Calculated properties

DFT (r2SCAN) predicts that Au4Ag5Sb (P-1) (remark: metallic, and in good metals electrons carry most of the heat) has a ratio of bulk modulus to shear modulus of 5.14, a compressional wave velocity of 3.27 km s⁻¹, a transverse sound velocity of 1.28 km s⁻¹, a mean acoustic wave velocity of 1.46 km s⁻¹, a Debye temperature of 165 K and a minimum lattice thermal conductivity κ_min of 0.47 W m-1 K-1.
r2SCAN+rVV10 predicts that LiNaPo (Pnma) has an energy above the hull (EAH) of 0.0 meV/atom, an E_coh of 2.72 eV/atom, a ρ_calc of 5.06 g cm⁻³ and an energy of formation including the spin-orbit interaction of -0.915 eV/atom.